DFT results

tetragonal HgPbTe2 (P-4m2); HSE; density: 6.621 g/cm³; mean distance to the nearest neighbour: 2.938 Å; lattice constant a: 4.817 Å; lattice constant c: 7.166 Å; mean distance from the Te site to its 4 nearest neighbours: 3.008 Å
Mg3ScS4 (I4/mmm); r²SCAN; net magnetic moment: 0.00 μB/atom
cubic HfRhPdGa (F-43m); r²SCAN; absorption of a small sphere in water (400 to 700 nm): 14 μm²/μm³; absorption of a small sphere in water (700 to 1350 nm): 8.6 μm²/μm³
orthorhombic Ti2Mo5Co (Pmmm); HSE; volume: 15.0 Å³/atom